First-principles data

a-ZrO$_{2}$, I$_{O}$ by HSE06 (remark: this method failed its lab check; a learned potential made the glass; the carrier often lies away from the defect) → site-to-site spread (1σ) of the (+1/0) transition level above the valence band maximum 0.30 eV, site-to-site spread (1σ) of the (0/-1) transition level above the valence band maximum 0.22 eV, site-to-site spread (1σ) of the (+1/-1) transition level above the valence band maximum 0.15 eV
a-Y$_{2}$O$_{3}$, Sr$_{Y}$ by HSE06 (remark: this method failed its lab check; a learned potential made the glass) → site-to-site spread (1σ) of the (0/-1) transition level above the valence band maximum 0.35 eV
a-Al$_{2}$MgO$_{4}$, electrons trapped by the film itself by HSE06 (remark: this method failed its lab check; a learned potential made the glass; often metastable) → site-to-site spread (1σ) of the (0/-1) transition level above the valence band maximum 0.22 eV, site-to-site spread (1σ) of the (-1/-2) transition level above the valence band maximum 0.16 eV, site-to-site spread (1σ) of the (0/-2) transition level above the valence band maximum 0.14 eV